Simulation summary

PoBiBr (space group No. 156) | r2SCAN+D3(BJ) | ΔH_f -0.6 eV atom⁻¹
Ba2ScAlSe5 (space group No. 36) | r2SCAN+rVV10 | energy above the convex hull 9 meV per atom | crystal binding energy relative to isolated atoms 4.83 eV atom⁻¹ | calculated density 4.90 g/cm³
LaMgNi8B2 (space group P6/mmm) | r2SCAN | d_NN(Ni–B) 1.97 Å | nearest-neighbour spacing d(Ni–Ni) 2.48 Å | d_NN(Mg–Ni) 2.83 Å | d_NN(La–Ni) 2.86 Å
LaSc5Zn6 (space group No. 71) | r2SCAN | free-carrier plasma frequency 2.91 eV | root-mean-square Fermi velocity 2.68 ×10⁵ m/s | resistivity–mean free path product (ρλ) 17.5 ×10⁻¹⁶ Ω m² | plasma frequency along the direction where it is lowest 2.67 eV | max. plasma freq. 3.07 eV | product of resistivity and electron mean free path along the most favourable axis 15.3 ×10⁻¹⁶ Ω m²
Ba2Pd4GaGe3 (space group No. 115) | r2SCAN | CIE L* 84 | a* value -6 | CIELAB b* 19 | CIELAB chroma C* 20
LiPuI4 (space group No. 10) | r2SCAN+rVV10 | computed E_g (direct) 1.00 eV | computed band gap with SOC 0.80 eV
BaO (space group P63/mmc) | r2SCAN+rVV10 | C11 76.1 GPa | C12 69.5 GPa | C13 39.5 GPa | C33 119 GPa | C44 26.3 GPa
WMo4Se10 (space group Cm), Br substituting for Se (site 2 of 10), 1 in 20 | r2SCAN+D3(BJ) | lattice parameter a 13.16 Å | length of lattice vector b 3.302 Å | c lattice constant 14.85 Å | ⟨d_NN⟩ (dopant site, 3-fold coordination) 2.634 Å | change in cell volume per atom 0.058 %
SiN2 (space group No. 205), +1% uniaxial strain along [110] | LDA | computed smallest direct gap 5.534 eV
As2Se2S (space group C2/m), electrons | r2SCAN+SOC (remark: The undoped crystal's own electrons and holes change the coefficient by 10 μV/K or more up to 10¹⁸ per cm³ at 900 K, and the second set's often at heavier doping and lower temperature too. Those values hang on the gap, and on giving electrons and holes the same relaxation time. r2SCAN usually makes a gap too narrow. HSE06 gives these bands a gap of 1.18 eV) | S at carrier concentration 1e+18 cm⁻³ and T = 600 K -495 uV/K | S at carrier concentration 1e+19 cm⁻³ and T = 600 K -304 uV/K | S at carrier concentration 1e+20 cm⁻³ and T = 600 K -143 uV/K | S at carrier concentration 1e+21 cm⁻³ and T = 600 K -50 uV/K
thiourea (CH4N2S) phase VI, at 4 GPa | rVV10 | effective mass of electrons 1.67 m0
Pr3ReO8 (space group No. 14) | r2SCAN | Pugh's ratio B/G 2.43 | longitudinal elastic wave velocity (v_l) 5.39 km/s | shear-wave speed c_s 2.77 km/s | average speed of sound 3.11 km/s | Debye temperature T_D 387 K | κ_min 1.1 W/m-K
GaGeMoO6 (space group No. 102) | r2SCAN+U and HSE06 | electronic dielectric constant 5.14 | ionic dielectric constant 19.5 | refr. index 2.27 | double refraction 0.164 | sub-gap reflectivity R 0.151 | high-frequency polarizability α_∞ 12.6 Å³ per formula unit
Cu2GaAlTe4 (space group No. 82) | r2SCAN+rVV10 | calculated density 5.64 g/cm³ | energy above the convex hull of competing phases 1 meV per atom | crystal binding energy relative to isolated atoms 3.47 eV atom⁻¹
NaFeF3 (sodium iron trifluoride) (space group No. 63), +1% uniaxial strain along [010] | PBEsol | net spin moment 0.8 μB/atom
Cu2AlBS4 (space group No. 39) | DSH | onset energy of strong light absorption (abs. coeff. 10/μm) 3.692 eV | reflectivity at 589 nm 20.71 % | index of refraction n for 589 nm light 2.670 | extinction coefficient k at 589 nm 0.000 | index of refraction n for 193 nm light 2.451 | extinction coefficient k at 193 nm 1.260